- orthorhombic CoGe$_{2}$ in Pnnm: DFT (r2SCAN) conventional cell volume (6 atoms) 92.58 Å³, volume per atom 15.43 Å³
- trigonal Mn$_{2}$NaK$_{3}$Cl$_{9}$ in P$\bar{3}$m1: r²SCAN+U+rVV10 cell volume V 374.8 Å³, number of formula units Z 1, volume per atom 24.99 Å³
- tetragonal CrTi$_{3}$C in P4/mmm: DFT (r2SCAN) volume of the conventional unit cell 68.35 Å³, number of atoms in the cell 5
- SrCa2SSe2 in Immm: PET-OMat-S (machine-learned potential) cell volume V 323.8 Å³, number of atoms in the cell 12
- Na3TeF in P63/mmc: DFT (r2SCAN) unit cell volume (10 atoms) 208.0 Å³
- Mg5CrAs4 in P-3m1: r²SCAN+rVV10 cell volume (70 atoms) 1416 Å³
- C11b CuHf$_{2}$: PBE0 unit cell volume 114.1 Å³, number of atoms in the cell 6
- rhombohedral In$_{2}$ZnGeO$_{6}$ in R$\bar{3}$: DFT (PBE) volume of the conventional unit cell (hexagonal axes) 348.5 Å³, number of formula units Z 3
- rhombohedral TaHfB$_{2}$N in R3m: DFT (r2SCAN) unit cell volume (hexagonal axes) 151.8 Å³, number of atoms in the cell 15
- tetragonal HgKCl in P4/nmm: r²SCAN+rVV10 unit-cell volume 173.8 Å³, number of formula units Z 2, volume per atom 28.96 Å³
- PaN in Fm-3m: DFT (r2SCAN) cell volume 120.9 Å³, number of atoms in the cell 8, volume per atom 15.11 Å³
- NaY(IO<sub>3</sub>)<sub>4</sub> in Cc: r²SCAN+rVV10 volume of the conventional unit cell 2136 Å³, number of formula units Z 8